DFT results

amorphous GeAsTeSe (atomic ratio Ge:As:Te:Se = 13:42:25:20); r2SCAN+rVV10 (remark: a learned potential made the glass); lattice vibrational entropy at 300 K 5.06 k_B per atom; ZPE 25.2 meV per atom
RhIr (space group #166); PBEsol+DMFT; coefficient of the T-linear term in the electronic heat capacity 6.218 mJ/(mol K²)
B1 YS; PBEsol with the coupling to phonons; electronic specific heat coefficient γ 3.33 mJ/(mol K²) [measured: Sommerfeld coefficient = 3 mJ/(mol K²) (single crystal, uncertainty 0.001, thermal relaxation calorimetry)]
CrMo6W2 (space group #164); r2SCAN; ΔE_hull 66 meV per atom; cohesive energy (E_coh) 5.85 eV per atom; total DOS at the Fermi energy 0.51 per eV per atom; band value of the electronic specific heat coefficient 10.89 mJ/(mol K²); ρ 11.97 g/cc; DFT+SOC formation energy 0.068 eV per atom
K2AgMnCl6 (space group C2/m); r2SCAN+U+rVV10; ΔE_hull 4 meV per atom; total DOS at the Fermi energy 0.12 per eV per atom; band value of the electronic specific heat coefficient 2.8 mJ/(mol K²); ρ 3.06 g/cc
amorphous Si–B–Li–O (20 at.% Si, 10 at.% B, 10 at.% Li and 60 at.% O); r2SCAN+rVV10 (remark: a learned potential made the glass); lattice vibrational entropy at 300 K 1.71 k_B per atom; ZPE 106 meV per atom
Zr2Mo2C3 (space group R-3m), double counting: fixed, bands: pbesol, kelvin: 600; PBEsol+DMFT at 600 K with a fixed double counting; smaller of the magnetic-ion shares of the valence and conduction band edge states in DMFT, taken as 0 when no gap exists or a wide band sets it 0.00 %; electronic heat capacity coefficient by DMFT 9.121 mJ/(mol K²)
AuAgBa2 (space group #26); r2SCAN; ΔE_hull 0.0 meV per atom; cohesive energy (E_coh) 3.12 eV per atom; total DOS at the Fermi energy 0.63 per eV per atom; band value of the electronic specific heat coefficient 5.96 mJ/(mol K²); ρ 6.93 g/cc; DFT+SOC formation energy -0.526 eV per atom
delta-Al3Ni2; r2SCAN; ΔE_hull 0.0 meV per atom; cohesive energy (E_coh) 4.66 eV per atom; total DOS at the Fermi energy 0.23 per eV per atom; band value of the electronic specific heat coefficient 2.75 mJ/(mol K²); ρ 4.87 g/cc [measured: density = 4.787 g/cm³ (X-ray)]
BaMn2N3 (space group Cmcm); PBEsol+DMFT; coefficient of the T-linear term in the electronic heat capacity 13.272 mJ/(mol K²)
FeN (space group #216); r2SCAN; vibrational entropy S_vib at T = 100 K 8.2 J/(mol K); vibrational entropy S_vib at T = 200 K 23.2 J/(mol K); vibrational entropy S_vib at T = 298 K 36.4 J/(mol K); vibrational entropy S_vib at T = 600 K 66.2 J/(mol K); vibrational entropy S_vib at T = 1000 K 90.4 J/(mol K)
AgSrO2 (space group #123); PBEsol; frequency of the lowest Γ-point optical mode (negative values denote imaginary frequencies) 92.94 cm-1; orientation-averaged linear thermal expansion coefficient α_L(300 K) 16.57 ppm/°C; CTE perpendicular to c at 300 K 9.154 ppm/°C; linear thermal expansion coefficient parallel to the c axis at 300 K 31.40 ppm/°C; Gruneisen gamma at 300 K 1.872; heat capacity at constant pressure (300 K) 91.96 J/(mol K)
PtNi5 (space group #12); r2SCAN; ΔE_hull 8 meV per atom; cohesive energy (E_coh) 4.88 eV per atom; total DOS at the Fermi energy 0.89 per eV per atom; band value of the electronic specific heat coefficient 12.66 mJ/(mol K²); ρ 11.75 g/cc; DFT+SOC formation energy -0.051 eV per atom
Ta3O8 (space group #51); r2SCAN; ΔE_hull 91 meV per atom; cohesive energy (E_coh) 7.10 eV per atom; total DOS at the Fermi energy 0.24 per eV per atom; band value of the electronic specific heat coefficient 6.2 mJ/(mol K²); ρ 7.54 g/cc; DFT+SOC formation energy -2.856 eV per atom
Mo2BP (space group #194); PBEsol+DMFT; coefficient of the T-linear term in the electronic heat capacity 6.136 mJ/(mol K²)
2H-VTe2 (space group P63/mmc); PBEsol+DMFT; coefficient of the T-linear term in the electronic heat capacity 21.165 mJ/(mol K²)
D023 Al3Zr (space group #139); r2SCAN; electron-phonon coupling strength 0.18; percentage of the electron-phonon coupling constant λ from the three lowest branches 16 %; superconducting T_c 0.00 K; anisotropic T_c 0.00 K; electronic specific heat coefficient γ including electron-phonon enhancement 2.6 mJ/(K² mol of formula units); N_↑(E_F) + N_↓(E_F) 0.24 per eV per atom [measured: Sommerfeld coefficient = 2.7 mJ/(mol K²) (tetragonal)]
GaAuBa (space group #198); r2SCAN; ΔE_hull 0.0 meV per atom; cohesive energy (E_coh) 3.50 eV per atom; total DOS at the Fermi energy 0.23 per eV per atom; band value of the electronic specific heat coefficient 1.62 mJ/(mol K²); ρ 7.93 g/cc; DFT+SOC formation energy -0.756 eV per atom
Ta2MoPt (space group P4/mmm); PBEsol+DMFT; coefficient of the T-linear term in the electronic heat capacity 8.864 mJ/(mol K²)
Zn2Rh4Sc2B (space group #139); PBEsol+DMFT; coefficient of the T-linear term in the electronic heat capacity 8.883 mJ/(mol K²)
CdTe (space group #205), element: Te; r2SCAN+rVV10, harmonic; upper-to-lower edge frequency ratio of the lowest phonon band gap (r2SCAN, 1 if no gap) 1; r2SCAN ZPE 18.4 meV per atom; r2SCAN vibrational entropy at 298 K 95.2 J/(mol K); r2SCAN Te-projected mean phonon frequency ⟨ω⟩ 106 cm-1; ⟨F⟩_Te (r²SCAN) 100 N/m; r2SCAN rms vibrational amplitude of Te per Cartesian direction at 0 K 0.0419 Å [measured: CdTe (F-43m): standard entropy = 100.4 J/(mol K) (298 K)]
Zn2Mn (space group #141); r2SCAN; ΔE_hull 20 meV per atom; cohesive energy (E_coh) 2.14 eV per atom; total DOS at the Fermi energy 0.54 per eV per atom; band value of the electronic specific heat coefficient 3.81 mJ/(mol K²); ρ 7.39 g/cc
inverse spinel Ga2NiO4 (space group #91); r2SCAN+U; C_V,m at 50 K 11.2 J/(mol K); C_V,m at 100 K 43.4 J/(mol K); C_V,m at 200 K 99.4 J/(mol K); C_V,m at 298 K 130.2 J/(mol K); C_V,m at 600 K 161.0 J/(mol K); C_V,m at 1000 K 169.4 J/(mol K)
Ti4GeSi7 (space group I212121); r2SCAN; C_p(300 K) 266 J/(mol K); specific heat capacity at 300 K 0.579 J g⁻¹ K⁻¹; electronic part of the specific heat 2 J/(mol K)